At the a learned potential, Reuss's bound at 300 K, on a structure that the potential relaxed and DFT didn't level, Sc2NbSn2B4 (P-6m2) shows a Reuss bulk modulus at 300 K by a learned potential of 128 GPa.
According to r²SCAN, ZrScN$_{2}$ (No. 123) (1:1 superlattice) has an energy of formation of -2.12 eV per atom.
At the r²SCAN level, MgPtSi (No. 62) shows a density of 8.56 g/cm³, a cohesive energy of 4.79 eV/atom and a states at Fermi level of 0.27 per eV per atom.
At the r²SCAN level, Cs$_{4}$V$_{2}$O$_{7}$ (No. 194) shows a largest spin moment on one atom of 0.000 μB.
At the r²SCAN level, NdNiAl$_{2}$ (No. 63) shows a density of 5.61 g/cm³, an energy above competing phases of -22 meV/atom and a states at Fermi level of 0.45 per eV per atom.
At the HSE06@PBE level, defect chalcopyrite HgGa2Se4 (I-4) shows a calculated smallest direct gap of 1.799 eV. Experiment gives it a smallest direct gap of 1.95 eV (thiogallate, 300 K, optical).
According to r²SCAN+rVV10, Li2MgSn (F-43m) has a density of 3.39 g/cm³, an energy above competing phases of -4 meV/atom and a cohesive energy of 2.53 eV/atom.
At the PET-OMAD-S (machine-learned potential) level, bcc Ta shows a shear modulus (Hill average) of 25.75 GPa, a Young's modulus (Hill average) of 73.69 GPa, an elastic constant C11 of 205.3 GPa, an elastic constant C12 of 163.4 GPa, an elastic constant C44 of 29.54 GPa and a highest zone-centre vibration of the computed cell of 167.1 cm⁻¹. Measurements on it find a shear modulus of 69 GPa (0 K), a Young's modulus of 186 GPa (wire), a C11 of 261 GPa (bcc, single crystal, 300 K, adiabatic), a C12 of 161 GPa (single crystal, 300 K) and a C44 of 82.49 GPa (single crystal, 300 K).
At the r²SCAN level, HfSnS$_{3}$ (No. 62) shows a density of 5.29 g/cm³, an energy above competing phases of -15 meV/atom and a cohesive energy of 4.99 eV/atom. When it is measured, the density is 5.578 g/cm³ (orthorhombic, calculated from X-ray cell).
According to PBE+D3(BJ), a sheet of TiZrPTe2 (R3m) (1 layer) has a cleavage energy of 0.64 J/m².
At the PET-OMAD-S (machine-learned potential) level, rocksalt TiC (No. 225) (under 3 GPa) shows a shear modulus (Hill average) of 156.3 GPa, a Young's modulus (Hill average) of 397.9 GPa, an elastic constant C11 of 569.5 GPa, an elastic constant C12 of 152.3 GPa, an elastic constant C44 of 128.8 GPa and a Poisson's ratio (Hill average) of 0.272. In experiments on TiC (Fm-3m) at ambient pressure, the shear modulus is 186 GPa (single crystal, 298 K), the C12 is 110 GPa (single crystal) and the Poisson's ratio is 0.189. In experiments on TiC (cubic, Fm-3m) at ambient pressure, the C11 is 500 GPa (single crystal, 298 K). In experiments on TiC (fcc, Fm-3m) at ambient pressure, the Young's modulus is 470 GPa. In experiments on TiC (halite, Fm-3m) at ambient pressure, the C44 is 178 GPa (single crystal).
At the r²SCAN+rVV10 level, NbVO2(PO4)2 (P4/n) shows a volume of 11.3 Å³ per atom.